Compound & Space group & Theory & Result \\
\hline
HfMoNiSi$_{2}$ & I$\bar{4}$m2 & HSE12 & unit cell volume 148.8 Å³; number of atoms in the cell 10 \\
TaNbAsN & Pc & r2SCAN & unit cell volume (Z = 2) 130.9 Å³ \\
Mg$_{4}$ReGa & F$\bar{4}$3m & MACE-MPA-0 (machine-learned potential) & unit cell volume (Z = 4) 439.0 Å³ \\
Cd2SnSiBi4 & I-4 & SevenNet-l3i5 (machine-learned potential) & unit cell volume (16 atoms) 609.5 Å³; volume per atom 38.10 Å³ \\